According to AMSET without the carriers' screening of phonons (r2SCAN's bands fitted to HSE06's, with spin-orbit coupling), α-BaCu<sub>2</sub>Se<sub>2</sub> has a relative contribution of polar optical phonons to hole scattering in the pure crystal at 600 K of 99 %, a p-type power factor anisotropy at 600 K (AMSET, best-axis peak over worst-axis value at the same doping) of 1.9, a maximum p-type power factor along the best axis at 600 K from AMSET of 5.9 μW/(cm K²), a p-type conductivity at p = 10¹⁹ cm⁻³ and 600 K (AMSET) of 16 S/cm and a μ<sub>p</sub> from AMSET at 600 K and 10¹⁹ holes/cm³ of 10 cm2/V·s. At the AMSET without the carriers' screening of phonons (r2SCAN's bands fitted to HSE06's, with spin-orbit coupling) level, monoclinic AgZnGaS<sub>3</sub> (Cm, monoclinic) shows a relative contribution of polar optical phonons to hole scattering in the pure crystal at 600 K of 93 %, a p-type power factor anisotropy at 600 K (AMSET, best-axis peak over worst-axis value at the same doping) of 73.3, a maximum p-type power factor along the best axis at 600 K from AMSET of 18.9 μW/(cm K²), a p-type conductivity at p = 10¹⁹ cm⁻³ and 600 K (AMSET) of 9 S/cm and a μ<sub>p</sub> from AMSET at 600 K and 10¹⁹ holes/cm³ of 5 cm2/V·s.